{"formula": "AgBS2", "sg": "P2_1, No. 4", "xc": "DFT (r2SCAN)", "max. thickness-shear k² [%]": 6.8, "thin-film piezo coefficient e31f (max.) [C m⁻²]": 0.29, "(e_31,f²/ε)_max [GPa]": 1.1}
{"formula": "orthorhombic BiVO4(010) with a TaB2(0001) overlayer", "xc": "r2SCAN+rVV10 with HSE06 band edges", "remark": "this method failed a lab check: a barrier's change between two metals on one substrate", "p-type Schottky barrier [eV]": 3.22}
{"formula": "BaAl2Sb2O7", "sg": "R32", "case": "at 600 K", "xc": "DFT (r2SCAN)", "frequency ω at which the normalized cumulative κ_L reaches 50% [cm^-1]": 45, "frequency ω at which the normalized cumulative κ_L reaches 90% [cm^-1]": 182}
{"formula": "GaCo3Sc4", "sg": "P4/mmm, No. 123", "xc": "DFT (r2SCAN)", "D(E) averaged from about 0.4 eV below to about 0.4 eV above E_F [states/eV per atom]": 0.399, "DOS spin polarization near E_F [%]": 17.15, "maximum site-projected spin moment [μ_B]": 1.152}
{"formula": "GaNiPt2", "sg": "P4/mmm, No. 123", "case": "+6.75% [001]/[100] shear strain", "xc": "hybrid DFT (HSE06)", "shearing stress [GPa]": 6.330}
{"formula": "As2SeS2", "sg": "P21/c", "case": "Se vacancy", "xc": "r2SCAN+rVV10 with HSE06 band edges", "remark": "further charges may be stable", "zero-phonon energy for electron capture at a centre of charge +2 [eV]": 1.06, "classical nonradiative multiphonon (NMP) barrier for electron capture in charge state +2 [eV]": 0.02}
{"formula": "ZnAuCuMn", "sg": "F-43m, No. 216", "xc": "DFT (r2SCAN)", "plasma energy [eV]": 7.75, "root-mean-square Fermi velocity [×10⁵ m/s]": 9.59, "ρλ [×10⁻¹⁶ Ω m²]": 8.42, "spin polarization of the current [%]": 38}
{"formula": "Ni4Mn4GeSi3", "sg": "Pm, No. 6", "xc": "DFT (r2SCAN)", "DOS at the Fermi level [per eV per atom]": 0.29}
{"formula": "Co2FeNi3", "sg": "P4/mmm", "xc": "hybrid DFT (HSE06)", "D(E) averaged from about 0.2 eV below to about 0.2 eV above E_F [states/eV per atom]": 0.421, "DOS spin polarization near E_F [%]": -51.98, "maximum site-projected spin moment [μ_B]": 3.143}
{"formula": "AlIn3As2Sb2", "sg": "Pmm2, No. 25", "case": "uniaxial [010] strain of +3%, laterally clamped", "xc": "PET-OMAD-S (machine-learned potential)", "lowest optical-branch frequency at the BZ center (negative for an imaginary mode) [cm^-1]": 40.32}
{"formula": "Sn2In2Rh3", "sg": "R-3m, No. 166", "xc": "DFT (r2SCAN)", "occupation n_5s per Sn atom": 1.3, "mean energy of the filled tin 5s states measured from the Fermi level [eV]": -8.58, "occupation n_5p per Sn atom": 2.5, "mean energy of the filled tin 5p states measured from the Fermi level [eV]": -4.36}
{"formula": "PbHgCu2S4", "sg": "I-42m, No. 121", "xc": "DFT (r2SCAN)", "lowest optical-branch frequency at the BZ center (negative for an imaginary mode) [cm^-1]": 45.02}
{"formula": "ordered Mo0.5W0.5V4", "sg": "P4/n, No. 85", "case": "m/n superlattice, m = 2, n = 2", "xc": "DFT (r2SCAN)", "D(E) averaged from about 0.4 eV below to about 0.4 eV above E_F [states/eV per atom]": 1.315}
{"formula": "CdNaSb", "sg": "Pnma, No. 62", "xc": "r2SCAN+rVV10", "electron effective mass m_e* along the b direction [m_0]": 0.097, "electron effective mass along c [m_0]": 0.11, "electron effective mass along the a axis [m_0]": 2.9}
{"formula": "Na2ThPuF8", "sg": "I-4m2", "xc": "DFT (r2SCAN)", "m(Th) [μ_B]": 0.10, "m(Pu) [μ_B]": 5.09}
{"formula": "AlCuTeSe", "sg": "Cc, No. 9", "xc": "DFT (r2SCAN)", "remark": "without LO-TO splitting", "highest Γ-point phonon frequency [cm^-1]": 352}